Simulation summary

spinel cadmium indate, under 4 GPa pressure by GLLB-SC -> electron effective mass m* 0.25 mₑ